First-principles data

## Zr2MoGe2 [P4/mbm]
PET-OMat-S (machine-learned potential) results
unit cell volume: 180.3 Å³
number of atoms in the cell: 10
volume per atom: 18.03 Å³

## HfCrB4 [Pbam]
r2SCAN results
conventional cell volume (24 atoms): 213.4 Å³

## TiNbMoAl [F-43m]
PBE results
volume of the unit cell: 263.6 Å³
number of atoms in the cell: 16

## B7NAs6 [R3]
PBEsol results
unit cell volume (hexagonal axes, 42 atoms): 512.3 Å³